DFT results

Within r2SCAN+rVV10 shifted to the HSE06 gap, BaAg2RuBr8 in P-1, No. 2 is found to have a long-wavelength limit of the optical refractive index n_∞ of 2.64, a high-frequency relative permittivity of 6.95, a n(589 nm) of 2.07, an optical anisotropy Δn in the long-wavelength limit of 0.379, a birefringence at 589 nm of 0.513 and a threshold energy for direct absorption of 1 per micrometer of 1.14 eV.
Within r²SCAN, Mg4Au5Ge in P4/mmm, No. 123 is found to have an ε′(633 nm) of -25 and an imaginary part of the relative permittivity at 633 nm of 20.
ScRuGe2 (100) in Pbam, No. 55 (terminated by 2 Sc, with ScGe2 beneath) was studied in r²SCAN, where its surface formation energy equals 1.4 J/m^2.
Within r2SCAN+SOC, ZrP2 in Pnma, No. 62 (remark: The undoped crystal's own electrons and holes change the coefficient by 10 μV/K or more up to 10²¹ per cm³ at 300 K, up to 10²¹ at 600 K and up to 10²¹ at 900 K, and the second set's often at heavier doping and lower temperature too. Those values, of which some even have their sign reversed, hang on the overlap, and on giving electrons and holes the same relaxation time. r2SCAN can close a real gap. HSE06 gives these bands no gap) is found to have an intrinsic Seebeck coefficient along the c axis at 900 K of -26 uV/K.
Within r²SCAN, Y2Sc3Rh2 in C2/m is found to have a mean Y Bader volume of 20.6 Å³, a mean Sc Bader volume of 16.6 Å³ and a mean Rh Bader volume of 35.0 Å³.
Within r2SCAN+rVV10, Rb2LiLuBr6 in Fm-3m, No. 225 is found to have a ratio of bulk modulus to shear modulus of 1.79, a longitudinal acoustic velocity of 3.03 km s⁻¹, a v_t of 1.71 km s⁻¹, a Debye velocity of 1.91 km s⁻¹, a characteristic Debye temperature Θ of 180 K and a minimum lattice thermal conductivity κ_min of 0.36 W/mK.
Within r²SCAN, Ta3V3C in Fd-3m is found to have an unscreened Drude ħω_p of 1.78 eV, a lowest plasmon energy of 21.56 eV, a total solar absorptance of an opaque surface of 40 %, a VLT (10 nm film) of 15 % and an absorptive part ε_2 of the interband dielectric function averaged from 800 to 2500 nm of 49.
Conduction electrons in La2TeS2 in P-3m1, No. 164 was studied in HSE06+SOC, where its 300 K Seebeck coefficient when doped to 1e+18 carriers per cubic centimeter equals -477 uV/K, its 300 K Seebeck coefficient when doped to 1e+19 carriers per cubic centimeter equals -282 uV/K, its 300 K Seebeck coefficient when doped to 1e+20 carriers per cubic centimeter equals -112 uV/K and its 300 K Seebeck coefficient when doped to 1e+21 carriers per cubic centimeter equals -39 uV/K.
Within r²SCAN, Rb4AgCu3F12 in I4/mmm, No. 139 is found to have an effective mass of electrons of 1.80 mₑ.
Ba2SrAs2 in P-3m1, No. 164 (+1.5% biaxial strain in the (0001) plane) was studied in GGA-PBEsol, where its strain energy E_s equals 3.222 meV/atom and its average in-plane stress (σ_xx + σ_yy)/2 (tensile > 0) equals 0.983 GPa.
CdSiN2 in I-42d, No. 122 was studied in r²SCAN (remark: signs depend on the cell's orientation), where its ionic contribution to the electro-optic coefficient r63 equals 0.11 pm/V and its ionic contribution to the electro-optic coefficient r41 equals 0.30 pm/V.
Ti4NiC2 in Cmcm, No. 63 was studied in r²SCAN, where its shortest Ti–C distance equals 2.11 Å and its shortest Ti–Ni distance equals 2.38 Å.
Li8InO6 in R-3, No. 148 was studied in r²SCAN, where its Drude plasma frequency equals 1.30 eV, its rms electron group velocity at E_F equals 1.08 ×10⁵ m/s, its electrical resistivity times electron MFP equals 34.5 ×10⁻¹⁶ Ω m², its minimum plasma energy ħω_p equals 1.28 eV, its max. plasma freq. equals 1.30 eV and its ρλ product along the best axis equals 34.5 ×10⁻¹⁶ Ω m².
CmSeBr in P21/c, No. 14 was studied in r2SCAN+rVV10, where its centre of gravity of the occupied Br 4p states with respect to the top of the valence band equals -2.96 eV.
RbTiSbO4 in P21/m was studied in r²SCAN, where its calculated minimum direct band gap equals 3.65 eV and its calculated E_g (with SOC) equals 3.39 eV.
Cu2ZnGeSe4 in I-4 was studied in r²SCAN, where its mass density equals 5.54 g/cm³, its E_compound − E_competing phases equals 3 meV/atom and its cohesive energy per atom equals 3.35 eV/atom. As measured, Cu2ZnGeSe4 (tetragonal stannite, I-42m) has a density of 5.54 g/cm³ (calculated from X-ray cell).